formula	symmetry	case	functional	strain averaged over the two transverse directions [%]
InAl4AsSb4	R3m	-0.75% uniaxial strain along [11-20]	r2SCAN	0.184
tetragonal Pd4Se	#114	+1.2% [001] uniaxial strain	r2SCAN	-0.482
rhombohedral RbInO2	#166	+3% [0001] uniaxial strain	r2SCAN	-0.485
tetragonal ordered Ba0.5Sr0.5Te	#123	-2% [001] uniaxial strain	r2SCAN	0.240
NaBiS2	I41/amd	-0.5% uniaxial strain along [110]	PBEsol	0.164
rhombohedral BaMgZn2	#160	+1% [0001] uniaxial strain	r2SCAN	-0.135